First-principles data

| crystal | space group | method | result |
|---|---|---|---|
| Cs2AgPBr6 | P4/mmm | DFT (PBEsol) | volume of the unit cell (Z = 1) 303.9 Å³ |
| Sc$_4$TbS$_5$ | I4/m | r2SCAN meta-GGA | unit cell volume 369.0 Å³; number of formula units Z 2; volume per atom 18.45 Å³ |
| NiFe$_2$Co | P4mm | DFT (PBE) | cell volume V 45.35 Å³; number of atoms in the cell 4; volume per atom 11.34 Å³ |
| Bi$_2$GeSe$_5$ | P2$_1$/c | r2SCAN+rVV10 | cell volume V 1898 Å³; number of atoms in the cell 64 |
| Ti$_2$PbSrO$_6$ | Fm$\bar{3}$m | DFT (PBE) | unit-cell volume 495.3 Å³; number of formula units Z 4 |
| MgLa$_2$TeSe$_3$ | Pnma | r2SCAN meta-GGA | unit cell volume (Z = 4) 931.8 Å³ |
| Zr2PSe2 | R-3m | r2SCAN+rVV10 | conventional cell volume (hexagonal axes) 336.0 Å³; number of atoms in the cell 15 |
| Mn$_2$Fe$_3$NbP$_6$O$_{24}$ | R3 | r2SCAN+U | unit-cell volume (hexagonal axes) 1354 Å³; number of formula units Z 3; volume per atom 12.54 Å³ |